Simulation summary

GGA-PBEsol run on zinc-blende ZnS in F-43m, at 3 GPa finished: directionally averaged lattice thermal conductivity κL at room temperature = 45.35 W/(m K), directionally averaged lattice thermal conductivity at room temperature without isotope scattering = 54.37 W/(m K); vs experiment: ZnS (cubic, F-43m) at ambient pressure: thermal conductivity 0.27 W/(cm K) (300 K)
PET-OMat-S (machine-learned potential) run on 2H-AlAgO₂ finished: directionally averaged lattice thermal conductivity κL at room temperature = 34.40 W/(m K), lattice thermal conductivity κ⊥ (normal to c) at room temperature = 35.93 W/(m K), lattice contribution to the c-axis thermal conductivity at room temperature = 31.33 W/(m K), directionally averaged lattice thermal conductivity at room temperature without isotope scattering = 34.86 W/(m K)